Calculated properties

crystal, symmetry, system, functional, result
SrAu2Ge2, I4/mmm, -, r²SCAN, mean onsite force constant of the strontium atoms 60 N/m; mean onsite force constant of the gold atoms 57 N/m; mean onsite force constant of the germanium atoms 102 N/m
TaPt2Ag, "P4/mmm, #123", -, LDA, density of electronic states g(E) within roughly 0.2 eV on either side of the Fermi level 0.637 states/eV per atom; mean Fermi velocity ⟨v_F⟩ 4.090 10⁵ m/s
RbTaF3, "Pm-3m, #221", "(001) biaxial strain, ε = -1.5%", r²SCAN, lowest ω_opt(Γ) (< 0 if imaginary) 76.92 1/cm
MnSbSe, "P2_1/c, #14", -, r²SCAN, abs(m_spin) on Mn (SOC) 4.03 μB; total spin magnetization with SOC 4.00 μB per formula unit